Computed values

According to r2SCAN meta-GGA, Na2SnTeO6 [P21/c] has an elastic constant (C44) of 90.7 GPa, an elastic constant (C55) of 82.3 GPa, an elastic constant (C66) of 119 GPa, an elastic constant (C15) of -0.5 GPa, an elastic constant (C25) of -1.4 GPa and an elastic constant (C35) of 4.1 GPa. At the r2SCAN meta-GGA level, orthorhombic Ca<sub>3</sub>Ag<sub>8</sub>Ga<sub>3</sub> [Immm, #71] shows a width of hyperbolic range of 0.00 eV and a mean interband ε2 from 800 to 2500 nm of 53. According to DFT (PBEsol), RuCu8 [I4/mmm] has a density of states within about 0.4 eV of the Fermi level of 0.719 states/eV per atom, a shear modulus (Hill average) of 54.41 GPa, a Young's modulus (Hill average) of 148.5 GPa, an elastic constant C11 of 285.8 GPa, an elastic constant C12 of 96.96 GPa and an elastic constant C13 of 165.6 GPa. At the MACE-MPA-0 (machine-learned potential) level, a neutral Cr vacancy in Cr4ZnGaS8 [I-4m2] (28-atom cell, from the pure elements) shows a formation energy of 2.0 eV. At the r²SCAN+U level, orthorhombic CaV<sub>2</sub>O(PO<sub>4</sub>)<sub>2</sub> [Pnma, #62] shows an electron density of states mass of 15 m_e, an effective density of conduction states at 300 K of 1.4e+21 per cm³, a distance to the next conduction band of its spin of 0.00 eV, a distance to the conduction bottom of the other spin of 1.24 eV, a hole mass of 4.3 m_e and a hole density of states mass of 3.5 m_e. According to DFT-LDA, a 2D slab of orthorhombic LiSnBr<sub>3</sub> [Cmc2<sub>1</sub>, #36] (2-layer stack) has a cleavage energy of 0.2 J/m2. At the r2SCAN meta-GGA level, Y4Ga6Al7 [Im-3m] shows a resistivity rise at 300 K of 0.37 % per K, a resistivity at 77 K of 4.0 μΩ cm, a resistivity of 8nm wire along best of three axes at 300 K of 47 μΩ cm, a current weighted mean free path at 300 K of 8.1 nm, a Drude lifetime at 300 K of 10 fs and an electronic thermal conductivity by Wiedemann Franz at 300 K of 28 W/(m K). According to r2SCAN meta-GGA, Sc4Cr2Ga3C3 [C2/c] has a states at the Fermi level of 0.31 per eV per atom.